- trigonal Ti6CN in P-31c, dilute Ga dopant: r2SCAN enthalpy of dissolution per Ga atom 0.87 eV, enthalpy of solution of Ga at saturation 2.40 eV, ΔV per Ga atom 12.8 Å^3